First-principles data

Zr₈PdPt₇Sn₂Ge₂Si₄ [#8]; r2SCAN0; conventional cell volume 934.0 Å³; number of atoms in the cell 48
hcp Zn; PET-OMAD-S (machine-learned potential); cell volume V (2 atoms) 28.32 Å³
Mg₃Pt₂AuGa₃ [#189]; r2SCAN; volume of the unit cell 155.8 Å³; number of formula units Z 1
Hf₃V₄N₇ [#12]; r2SCAN; conventional cell volume (28 atoms) 285.6 Å³
Sc₂Pt₅Ga [#65]; r2SCAN; volume of the conventional unit cell 253.4 Å³; number of formula units Z 2; volume per atom 15.84 Å³
Na₂InSbI₆ [#146]; PBEsol; unit cell volume (hexagonal axes, Z = 3) 1192 Å³
NaSbO3 [C2/m]; r2SCAN; unit cell volume (20 atoms) 286.8 Å³
HfTiO₄ [#11]; SevenNet-l3i5+D3(BJ) (machine-learned potential); unit cell volume (12 atoms) 128.7 Å³; volume per atom 10.72 Å³
Al₅N₄P [#119]; r2SCAN-L; cell volume V (20 atoms) 239.0 Å³; volume per atom 11.95 Å³
ZrSiN₂O [#9]; MACE-MPA-0 (machine-learned potential); unit cell volume 312.5 Å³; number of atoms in the cell 20; volume per atom 15.63 Å³
Nb₂FeCo₂Sb₃ [#160]; r2SCAN; conventional cell volume (hexagonal axes) 468.5 Å³; number of atoms in the cell 24
ZrMo2O8 [Pmn21]; PET-OMAD-S (machine-learned potential); conventional cell volume (22 atoms) 396.8 Å³
Nb₄InAlC₂ [#187]; r2SCAN; unit cell volume 121.5 Å³; number of formula units Z 1
FeOCl-type ScOCl; HSE06; volume of the conventional unit cell (Z = 2) 124.7 Å³; volume per atom 20.78 Å³
CrFe₅Al₂ [#139]; PET-OMat-S (machine-learned potential); volume of the conventional unit cell 181.6 Å³; number of formula units Z 2; volume per atom 11.35 Å³
Ca₂CuZn₃ [#166]; MACE-MPA-0 (machine-learned potential); unit-cell volume (hexagonal axes) 354.5 Å³; number of formula units Z 3; volume per atom 19.70 Å³
HfTiNb2N4 [P2/m]; rev-vdW-DF2; cell volume V 84.92 Å³; number of atoms in the cell 8
NiPtCuAl3 [Pmm2]; PET-OMat-S (machine-learned potential); volume of the conventional unit cell 97.68 Å³; number of formula units Z 1; volume per atom 16.28 Å³
Ta3V7Si6 [P-62m]; r2SCAN; volume of the unit cell 222.4 Å³; number of atoms in the cell 16
NaLaTi₂O₆ [#155]; r2SCAN; cell volume (hexagonal axes, Z = 3) 345.3 Å³
Mo [#229]; PBEsol; cell volume V 30.63 Å³; number of atoms in the cell 2; volume per atom 15.32 Å³
Pb₃O₂(SO₄) [#63]; r2SCAN+rVV10; cell volume V (Z = 4) 700.0 Å³
Sn₂Se₃ [#166]; r2SCAN+rVV10; volume of the conventional unit cell (hexagonal axes, 15 atoms) 390.2 Å³
Bi24PdAs7S48 [P1]; r2SCAN+rVV10; cell volume (80 atoms) 2044 Å³